First-principles data

formula  space group  case  method  remark  result
Mg2HgS3  Fdd2  S vacancy, site 16b at 0.01 0.08 0.88, in the growth that favours it most  r2SCAN with HSE06 band edges  further charges may be stable  defect formation energy at the valence band maximum (q = +2) -0.85 eV; defect formation energy at the valence band maximum (q = +1) 1.04 eV; defect formation energy at the valence band maximum (q = 0) 1.84 eV; defect formation energy at the valence band maximum (q = -1) 4.50 eV; defect formation energy at the valence band maximum (q = -2) 7.00 eV
α-germanium nitride  -  Si_N defect, site 6c at 0.0 0.68 0.04, in equilibrium with the phases into which the crystal would decompose  r2SCAN with HSE06 band edges  -  defect formation energy at the valence band maximum (q = +1) 5.03 eV; defect formation energy at the valence band maximum (q = 0) 7.10 eV; defect formation energy at the valence band maximum (q = -1) 9.34 eV